Simulation summary

Within r2SCAN with HSE06 band edges, sulfur substituting for oxygen in MgSeO3 in Pnma, No. 62 (Wyckoff position 8d at (0.18, 0.08, 0.36), chemical potential limit that minimizes the defect formation energy) (remark: further charges may be stable) is found to have a charge-state +3 formation energy (E_F at the VB maximum) of 2.41 eV, a charge-state +2 formation energy (E_F at the VB maximum) of 2.57 eV, a charge-state +1 formation energy (E_F at the VB maximum) of 3.77 eV and a charge-state 0 formation energy (E_F at the VB maximum) of 4.73 eV.

Tellurium on the selenium site in skippenite (Bi2TeSe2) in R-3m, No. 166 (at the chemical potential limit most favorable to the defect) was studied in r2SCAN+rVV10 with HSE06 band edges, where its charge-state +2 formation energy (E_F at the VB maximum) equals -0.10 eV and its charge-state 0 formation energy (E_F at the VB maximum) equals 0.06 eV.

Barium substituting for strontium in strontianite (SrCO3) in Pnma, No. 62 (at the chemical potential limit most favorable to the defect) was studied in r2SCAN with HSE06 band edges (remark: further charges may be stable), where its charge-state 0 formation energy (E_F at the VB maximum) equals 0.33 eV.

Within r2SCAN with HSE06 band edges, a vacant oxygen site in Cd2B2O5 in P-1, No. 2 (2i site, fractional coordinates 0.27, 0.7, 0.06, growth regime where this defect forms most readily) (remark: further charges may be stable) is found to have a charge-state +2 formation energy (E_F at the VB maximum) of -2.52 eV, a charge-state +1 formation energy (E_F at the VB maximum) of 0.30 eV and a charge-state 0 formation energy (E_F at the VB maximum) of 2.65 eV.

Within r2SCAN+rVV10 with HSE06 band edges, the hydrogen interstitial in ordered SnTe0.5S1.5 in C2/m, No. 12 (at the chemical potential limit most favorable to the defect) is found to have a charge-state +1 formation energy (E_F at the VB maximum) of 0.21 eV, a charge-state 0 formation energy (E_F at the VB maximum) of 1.24 eV and a charge-state -1 formation energy (E_F at the VB maximum) of 2.80 eV.

A vacant gallium site in luzonite-type In0.25Ga0.75P in P-43m, No. 215 (at the chemical potential limit most favorable to the defect) was studied in r2SCAN with HSE06 band edges (remark: further charges may be stable), where its charge-state -3 formation energy (E_F at the VB maximum) equals 6.19 eV.

Nitrogen substituting for oxygen in CaV2O6 in C2/m, No. 12 (4i site, fractional coordinates 0.25, 0, 0.4, growth regime where this defect forms most readily) was studied in r2SCAN with HSE06 band edges (remark: further charges may be stable), where its charge-state +3 formation energy (E_F at the VB maximum) equals 0.24 eV, its charge-state +2 formation energy (E_F at the VB maximum) equals 1.39 eV, its charge-state +1 formation energy (E_F at the VB maximum) equals 2.77 eV, its charge-state 0 formation energy (E_F at the VB maximum) equals 4.03 eV and its charge-state -1 formation energy (E_F at the VB maximum) equals 6.32 eV.

A vacant antimony site in Mg3Sb2 in P-3m1, No. 164 (at the chemical potential limit most favorable to the defect) was studied in r2SCAN+rVV10 with HSE06 band edges (remark: further charges may be stable), where its charge-state +1 formation energy (E_F at the VB maximum) equals 0.99 eV and its charge-state 0 formation energy (E_F at the VB maximum) equals 1.61 eV.

The oxygen self-interstitial in Bi2PdZrO6 in C2, No. 5 (at the chemical potential limit most favorable to the defect) was studied in r2SCAN with HSE06 band edges (remark: further charges may be stable), where its charge-state 0 formation energy (E_F at the VB maximum) equals 2.32 eV, its charge-state -1 formation energy (E_F at the VB maximum) equals 2.64 eV and its charge-state -2 formation energy (E_F at the VB maximum) equals 3.31 eV.

Within r2SCAN with HSE06 band edges, Al on Ti's site in Ti(SeO3)2 in P21/c (in the growth that favours it most) is found to have a charge-state +1 formation energy (E_F at the VB maximum) of 1.15 eV and a charge-state -1 formation energy (E_F at the VB maximum) of 2.25 eV.

Within r2SCAN+rVV10 with HSE06 band edges, Dy on Zn's site in ZnAs2O4 in P21/c (in the growth that favours it most) is found to have a charge-state +1 formation energy (E_F at the VB maximum) of -0.92 eV, a charge-state 0 formation energy (E_F at the VB maximum) of 2.57 eV and a charge-state -1 formation energy (E_F at the VB maximum) of 6.19 eV.

Ge on Si's site in BaGeSi3O9 in P-6c2 (in the growth that favours it most) was studied in r2SCAN with HSE06 band edges, where its charge-state 0 formation energy (E_F at the VB maximum) equals 0.45 eV, its charge-state -1 formation energy (E_F at the VB maximum) equals 6.09 eV and its charge-state -2 formation energy (E_F at the VB maximum) equals 11.08 eV.

Chromium substituting for magnesium in MgHg2S3 in Imm2, No. 44 (at the chemical potential limit most favorable to the defect) was studied in r2SCAN+rVV10 with HSE06 band edges, where its charge-state +4 formation energy (E_F at the VB maximum) equals 0.20 eV, its charge-state +3 formation energy (E_F at the VB maximum) equals -0.10 eV, its charge-state +2 formation energy (E_F at the VB maximum) equals -0.41 eV, its charge-state +1 formation energy (E_F at the VB maximum) equals 0.14 eV, its charge-state 0 formation energy (E_F at the VB maximum) equals 1.30 eV and its charge-state -1 formation energy (E_F at the VB maximum) equals 3.33 eV.

Sn vacancy in Bi12SnO20 in I23 (in the growth that favours it most) was studied in r2SCAN with HSE06 band edges, where its charge-state +3 formation energy (E_F at the VB maximum) equals -0.52 eV, its charge-state +1 formation energy (E_F at the VB maximum) equals 1.73 eV, its charge-state 0 formation energy (E_F at the VB maximum) equals 3.06 eV, its charge-state -1 formation energy (E_F at the VB maximum) equals 4.44 eV, its charge-state -2 formation energy (E_F at the VB maximum) equals 6.28 eV and its charge-state -4 formation energy (E_F at the VB maximum) equals 8.30 eV.

Cadmium on the tellurium site in CdTe in P6_422, No. 181 (at the chemical potential limit most favorable to the defect) was studied in r2SCAN+rVV10 with HSE06 band edges (remark: further charges may be stable; From another starting structure this defect rearranged the whole cell, so a lower form exists, its energies are upper limits, and its levels may be wrong), where its charge-state +2 formation energy (E_F at the VB maximum) equals 0.23 eV, its charge-state +1 formation energy (E_F at the VB maximum) equals 0.95 eV, its charge-state 0 formation energy (E_F at the VB maximum) equals 1.56 eV, its charge-state -1 formation energy (E_F at the VB maximum) equals 2.87 eV and its charge-state -2 formation energy (E_F at the VB maximum) equals 3.92 eV.

Within r2SCAN+rVV10 with HSE06 band edges, Au on Ag's site in AgAuCl4 in C2/c (in equilibrium with the phases into which the crystal would decompose) is found to have a charge-state +1 formation energy (E_F at the VB maximum) of 0.13 eV, a charge-state 0 formation energy (E_F at the VB maximum) of 0.63 eV and a charge-state -1 formation energy (E_F at the VB maximum) of 2.74 eV.

A vacant bromine site in NdMoO4Br in P-1, No. 2 (2i site, fractional coordinates 0.24, 0.03, 0.48, growth regime where this defect forms most readily) was studied in r2SCAN with HSE06 band edges (remark: further charges may be stable), where its charge-state +1 formation energy (E_F at the VB maximum) equals -1.31 eV and its charge-state 0 formation energy (E_F at the VB maximum) equals 0.64 eV.

Within r2SCAN with HSE06 band edges, the platinum interstitial in tetragonal ZrO2 (at the chemical potential limit most favorable to the defect) (remark: further charges may be stable) is found to have a charge-state +5 formation energy (E_F at the VB maximum) of -6.32 eV, a charge-state +4 formation energy (E_F at the VB maximum) of -5.07 eV, a charge-state +3 formation energy (E_F at the VB maximum) of -2.24 eV, a charge-state +2 formation energy (E_F at the VB maximum) of 0.00 eV, a charge-state +1 formation energy (E_F at the VB maximum) of 3.79 eV and a charge-state 0 formation energy (E_F at the VB maximum) of 6.80 eV.

Within r2SCAN+rVV10 with HSE06 band edges, iodine on the oxygen site in laurionite-type Ba(OH)I (at the chemical potential limit most favorable to the defect) is found to have a charge-state 0 formation energy (E_F at the VB maximum) of 3.38 eV, a charge-state -1 formation energy (E_F at the VB maximum) of 6.18 eV and a charge-state -2 formation energy (E_F at the VB maximum) of 11.90 eV.

Si vacancy in LiSi2N3 in Cmc21 (in the growth that favours it most) was studied in r2SCAN with HSE06 band edges, where its charge-state +1 formation energy (E_F at the VB maximum) equals 6.77 eV, its charge-state -3 formation energy (E_F at the VB maximum) equals 14.80 eV and its charge-state -4 formation energy (E_F at the VB maximum) equals 18.88 eV.

Within r2SCAN with HSE06 band edges, a vacant tungsten site in Sr3WN4 in Pmn2_1, No. 31 (at the chemical potential limit most favorable to the defect) is found to have a charge-state +4 formation energy (E_F at the VB maximum) of 1.15 eV, a charge-state +3 formation energy (E_F at the VB maximum) of 0.91 eV, a charge-state +1 formation energy (E_F at the VB maximum) of 2.71 eV, a charge-state 0 formation energy (E_F at the VB maximum) of 4.41 eV and a charge-state -1 formation energy (E_F at the VB maximum) of 6.79 eV.

Within r2SCAN with HSE06 band edges, a vacant tantalum site in wolframite InTaO4 (at the chemical potential limit most favorable to the defect) (remark: further charges may be stable) is found to have a charge-state +3 formation energy (E_F at the VB maximum) of 4.49 eV, a charge-state +2 formation energy (E_F at the VB maximum) of 5.47 eV, a charge-state +1 formation energy (E_F at the VB maximum) of 6.65 eV, a charge-state 0 formation energy (E_F at the VB maximum) of 7.70 eV, a charge-state -1 formation energy (E_F at the VB maximum) of 9.73 eV and a charge-state -2 formation energy (E_F at the VB maximum) of 12.56 eV.

Promethium substituting for gallium in ordered Ga0.5Al0.5F3 in R-3, No. 148 (at the chemical potential limit most favorable to the defect) was studied in r2SCAN with HSE06 band edges (remark: further charges may be stable), where its charge-state 0 formation energy (E_F at the VB maximum) equals 1.67 eV, its charge-state -1 formation energy (E_F at the VB maximum) equals 10.46 eV and its charge-state -2 formation energy (E_F at the VB maximum) equals 18.82 eV.

Within r2SCAN with HSE06 band edges, potassium substituting for cesium in CsBF4 in Pnma, No. 62 (at the chemical potential limit most favorable to the defect) is found to have a charge-state 0 formation energy (E_F at the VB maximum) of 0.22 eV and a charge-state -1 formation energy (E_F at the VB maximum) of 10.88 eV.